Computed values

GGA-PBEsol gives In2PAs [Cm] a volume of the unit cell (24 atoms) of 642.4 Å³. r2SCAN+rVV10 gives TaTi2Se2Te4 [P3m1] a volume of the unit cell of 239.4 Å³ and a number of formula units Z of 1. PET-OMAD-S+D3(BJ) (machine-learned potential) gives Sb2H8IBr [P4mm] a volume of the unit cell of 173.3 Å³ and a number of formula units Z of 1. HSEsol predicts that Pb15CaTe16 [Im-3m] has a volume of the unit cell of 2132 Å³ and a number of formula units Z of 2. BEEF-vdW predicts that HgF [I4/mmm] has a volume of the unit cell (8 atoms) of 177.6 Å³. DFT-LDA gives Ga2Cu6Zr17ScSi28S3 [Amm2] a volume of the unit cell of 1796 Å³ and a number of atoms in the cell of 114. r2SCAN meta-GGA gives SnZn5Nd2 [Cmcm] a volume of the unit cell of 658.2 Å³ and a number of atoms in the cell of 32. r2SCAN meta-GGA gives ZrHf3C2Sb2 [P3m1] a volume of the unit cell (8 atoms) of 140.1 Å³ and a volume per atom of 17.51 Å³. r2SCAN meta-GGA predicts that BaMn2N2 [P-3m1] has a volume of the unit cell of 73.75 Å³ and a number of atoms in the cell of 5. r2SCAN+U gives TaCo3O6 [R3] a volume of the unit cell (hexagonal axes, 30 atoms) of 310.5 Å³. GGA-PBEsol gives TiMoPtAl5 [Pmm2] a volume of the unit cell of 119.9 Å³ and a number of formula units Z of 1. GGA-PBEsol gives NbLu2PO8 [P-42m] a volume of the unit cell (12 atoms) of 132.1 Å³. r2SCANh gives chalcopyrite BeSiAs2 [I-42d] a volume of the unit cell of 301.3 Å³ and a number of formula units Z of 4. r2SCAN meta-GGA predicts that ordered Ga0.5Al0.5N [R-3m] has a volume of the unit cell (hexagonal axes, 12 atoms) of 105.9 Å³ and a volume per atom of 8.823 Å³. r2SCAN meta-GGA predicts that BiMg3N [P6_3/mmc] has a volume of the unit cell of 354.4 Å³ and a number of formula units Z of 4. r2SCAN meta-GGA gives CuLiTi4 [Cmmm] a volume of the unit cell of 188.3 Å³ and a number of atoms in the cell of 12.